Calculated properties

Task: estimate the DFT-r2SCAN result for LaScO3 (R-3).
Answer: volume of the unit cell (hexagonal axes) 430.9 Å³ and number of atoms in the cell 30

Task: estimate the DFT-r2SCAN result for Cu3SiO3 (Pmma).
Answer: volume of the unit cell (Z = 2) 155.4 Å³ and volume per atom 11.10 Å³

Task: estimate the PET-OMat-S (machine-learned potential) result for Sc4InN5 (R-3m).
Answer: volume of the unit cell (hexagonal axes, 30 atoms) 354.7 Å³ and volume per atom 11.82 Å³

Q: What does r2SCAN+SOC give for Rh2MgSrGe2 (P-3m1)?
A: The volume of the unit cell (6 atoms) is 116.7 Å³ and the volume per atom is 19.45 Å³.

Task: estimate the SevenNet-0 (machine-learned potential) result for GaAlTe3 (Cc).
Answer: volume of the unit cell 659.3 Å³ and number of atoms in the cell 20

Task: estimate the r2SCAN+rVV10 result for Sn3Pt4Zr3Y2K2Te4 (I-4m2).
Answer: volume of the unit cell 960.8 Å³ and number of formula units Z 2

Task: estimate the PET-OMat-S (machine-learned potential) result for GaAl2In3N6 (P31m).
Answer: volume of the unit cell (Z = 1) 161.6 Å³

Task: estimate the DFT-PBEsol result for Hg2Cu2MgSr (P-3m1).
Answer: volume of the unit cell (Z = 1) 126.4 Å³ and volume per atom 21.07 Å³

Task: estimate the DFT-PBE result for fcc Ta.
Answer: volume of the unit cell (4 atoms) 75.35 Å³

Q: What does r2SCAN+U give for V2TiZrO6 (R3)?
A: The volume of the unit cell (hexagonal axes) is 335.4 Å³ and the number of formula units Z is 3.

Q: What does DFT-PBEsol give for Bi2Cu2Ca (P-3m1)?
A: The volume of the unit cell is 119.8 Å³ and the number of formula units Z is 1.

Q: What does DFT-r2SCAN give for BaSrCrRuO6 (P63mc)?
A: The volume of the unit cell (20 atoms) is 254.2 Å³ and the volume per atom is 12.71 Å³.

Q: What does PET-OMat-S (machine-learned potential) give for WNb2Si6 (C222)?
A: The volume of the unit cell is 258.9 Å³ and the number of atoms in the cell is 18.

Q: What does r2SCAN+rVV10 give for WY2BaTe6 (P2_1/m)?
A: The volume of the unit cell is 654.0 Å³ and the number of atoms in the cell is 20.

Task: estimate the DFT-r2SCAN result for Ni7Mo3Nb2P11S2 (P3m1).
Answer: volume of the unit cell (Z = 1) 350.8 Å³

Q: What does r2SCAN+rVV10 give for Co3In3P4 (Pmn21)?
A: The volume of the unit cell is 1301 Å³ and the number of atoms in the cell is 80.